Computed values

r2SCAN+rVV10 predicts that the cesium rubidium indium antimonide CsRbInSb2 (Pnma, No. 62) (temperature: 300) has a c-axis lattice thermal conductivity at 300 K from the Boltzmann transport equation with r2SCAN of 0.19 W/mK.
r2SCAN+rVV10 gives GaInTeSe (R3m, No. 160) (temperature: 300) a c-axis lattice thermal conductivity at 300 K from the Boltzmann transport equation with r2SCAN of 1.46 W/mK.
r2SCAN+rVV10 gives PbZnTe2 (R3m) (temperature: 300) a c-axis lattice thermal conductivity at 300 K from the Boltzmann transport equation with r2SCAN of 1.16 W/mK.
DFT (r2SCAN) gives Al2ZnGeN4 (Pmn2_1, No. 31) (temperature: 300) a c-axis lattice thermal conductivity at 300 K from the Boltzmann transport equation with r2SCAN of 77.35 W/mK.
DFT (r2SCAN) predicts that Na2CaCrRe2B9P15 (Cm) (temperature: 300) has a c-axis lattice thermal conductivity at 300 K from the Boltzmann transport equation with r2SCAN of 4.55 W/mK.
DFT (r2SCAN) gives NiK3H4Br (P4/nmm, No. 129) (temperature: 300) a c-axis lattice thermal conductivity at 300 K from the Boltzmann transport equation with r2SCAN of 0.97 W/mK.
DFT (r2SCAN) predicts that TlPbTa2O5F3 (P21/c) (temperature: 300) has a c-axis lattice thermal conductivity at 300 K from the Boltzmann transport equation with r2SCAN of 0.81 W/mK.
DFT (r2SCAN) gives MgNaBrCl2 (Pnma, No. 62) (temperature: 300) a c-axis lattice thermal conductivity at 300 K from the Boltzmann transport equation with r2SCAN of 1.22 W/mK.
r2SCAN+rVV10 gives InBeAsTe (R3m, No. 160) (temperature: 300) a c-axis lattice thermal conductivity at 300 K from the Boltzmann transport equation with r2SCAN of 16.22 W/mK and a Δκ_L/κ_L from natural to isotopically pure composition (r2SCAN+vdW, 300 K) of 4.0 %.
r2SCAN+rVV10 gives CuGeAsSe (Pca2_1, No. 29) (temperature: 300) a c-axis lattice thermal conductivity at 300 K from the Boltzmann transport equation with r2SCAN of 8.10 W/mK.
DFT (r2SCAN) predicts that Mg2CdO3 (Cmc21) (temperature: 300) has a c-axis lattice thermal conductivity at 300 K from the Boltzmann transport equation with r2SCAN of 20.04 W/mK.
r2SCAN+rVV10 gives Re4TlRb2CsTe10 (R3, No. 146) (temperature: 300) a c-axis lattice thermal conductivity at 300 K from the Boltzmann transport equation with r2SCAN of 0.16 W/mK.